Calculated properties

Within optB86b-vdW, AsSe<sub>2</sub> (R-3m) is found to have a unit cell volume (hexagonal axes, Z = 6) of 414.8 Å³ and a volume per atom of 23.05 Å³.
ordered Hf<sub>0.5</sub>Ti<sub>0.5</sub>O<sub>2</sub> (Pmma) was studied in DFT (r2SCAN), where its cell volume V equals 152.5 Å³ and its number of atoms in the cell equals 12.
C2TlV (R3m, No. 160) was studied in PET-OMAD-S (machine-learned potential), where its volume of the unit cell (hexagonal axes) equals 170.1 Å³ and its number of atoms in the cell equals 12.
Within PBE+U, V<sub>5</sub>Fe<sub>4</sub>Zn<sub>3</sub>O<sub>16</sub> (P-4m2) is found to have a conventional cell volume of 315.3 Å³, a number of formula units Z of 1 and a volume per atom of 11.26 Å³.
Cd2AsCl (P3m1) was studied in PBE+D3(BJ), where its unit-cell volume equals 116.6 Å³ and its number of atoms in the cell equals 4.
Sr<sub>2</sub>HfPbO<sub>6</sub> (Amm2) was studied in DFT (LDA), where its cell volume equals 282.3 Å³ and its number of formula units Z equals 2.
Within r2SCAN+rVV10, Zn<sub>3</sub>BeTe<sub>4</sub> (P-43m) is found to have a conventional cell volume of 213.0 Å³ and a number of atoms in the cell of 8.
Within DFT-PBEsol, In3Al4AsP6 (R3m) is found to have a unit cell volume (hexagonal axes, 42 atoms) of 959.6 Å³.
Nb<sub>2</sub>Tl (I4/mmm) was studied in PBEsol+SOC, where its unit cell volume (6 atoms) equals 114.2 Å³.
Ba<sub>2</sub>FeCoO<sub>6</sub> (Fm-3m) was studied in DFT-PBEsol, where its cell volume (40 atoms) equals 473.6 Å³ and its volume per atom equals 11.84 Å³.
Within PET-OMAD-S (machine-learned potential), GeTiO<sub>4</sub> (P-42<sub>1</sub>m) is found to have a volume of the unit cell (Z = 2) of 118.6 Å³.
Within BEEF-vdW, Y<sub>2</sub>AuIn (P4/mmm) is found to have a unit cell volume (Z = 1) of 101.7 Å³.
NbCu (Pm-3m) was studied in PET-OMAD-S (machine-learned potential), where its unit cell volume (Z = 1) equals 29.52 Å³ and its volume per atom equals 14.76 Å³.
Within r2SCAN+rVV10, Li3(TeO3)(OH) (P21/m) is found to have a unit cell volume of 203.8 Å³ and a number of formula units Z of 2.
Within DFT-PBEsol, MgLa<sub>2</sub>Co<sub>2</sub> (P4/mbm) is found to have a volume of the unit cell (Z = 2) of 211.6 Å³.
Within PET-OMat-S (machine-learned potential), MgO (Cmc2<sub>1</sub>) is found to have a unit cell volume (8 atoms) of 97.65 Å³ and a volume per atom of 12.21 Å³.
Within DFT (r2SCAN), MoTlOF<sub>2</sub> (P4/mmm) is found to have a cell volume (5 atoms) of 73.24 Å³.
Within r2SCAN0, KNO<sub>3</sub> (R32) is found to have a volume of the unit cell (hexagonal axes, Z = 3) of 255.9 Å³.
Within HSE12, Fe<sub>2</sub>BiSbO<sub>8</sub> (Immm) (remark: not the ground state) is found to have a unit cell volume of 273.0 Å³ and a number of atoms in the cell of 24.
Within revPBE, Co4GeSi3 (R3) is found to have a cell volume V (hexagonal axes) of 275.2 Å³ and a number of formula units Z of 3.
Within DFT (r2SCAN), MgTi<sub>2</sub>O<sub>5</sub> (Cc) is found to have a unit cell volume of 336.3 Å³ and a number of formula units Z of 4.
Ti<sub>2</sub>VB<sub>2</sub> (P4/mbm) was studied in DFT (r2SCAN), where its conventional cell volume (10 atoms) equals 110.8 Å³.
CaCO<sub>3</sub> (Ama2) was studied in PBE0, where its unit cell volume (20 atoms) equals 250.0 Å³.
Within r2SCAN+D3(BJ)-ATM, WTiSn<sub>2</sub>S<sub>8</sub> (C2/m) is found to have a conventional cell volume (24 atoms) of 527.0 Å³.
Hg<sub>5</sub>STe<sub>4</sub> (I4/mmm) was studied in PET-MAD-S 1.6 (machine-learned potential), where its unit-cell volume equals 545.3 Å³ and its number of formula units Z equals 2.
LaYBr6 (R3) was studied in r2SCAN+rVV10, where its volume of the unit cell (hexagonal axes, 24 atoms) equals 881.3 Å³.
Within r2SCAN+rVV10, Mo<sub>2</sub>NbSe<sub>2</sub>Te<sub>4</sub> (P3m1) is found to have a cell volume V (9 atoms) of 227.5 Å³.
Within DFT-PBEsol, KYNb<sub>2</sub>O<sub>6</sub> (I-42m) is found to have a unit cell volume (20 atoms) of 247.2 Å³ and a volume per atom of 12.36 Å³.
Within DFT-PBEsol, MgZn<sub>3</sub>SeTe<sub>2</sub>S (Pm) is found to have a conventional cell volume of 202.3 Å³ and a number of atoms in the cell of 8.
Within SevenNet-l3i5 (machine-learned potential), MnCo<sub>6</sub> (Cmcm) is found to have a unit cell volume of 316.4 Å³ and a number of formula units Z of 4.
K3Ta(O2)4 (I-42m) was studied in DFT (r2SCAN), where its volume of the conventional unit cell equals 360.5 Å³ and its number of formula units Z equals 2.
Within MACE-MPA-0 (machine-learned potential), Ta2O5 (Pbam) is found to have a unit-cell volume (Z = 2) of 243.2 Å³.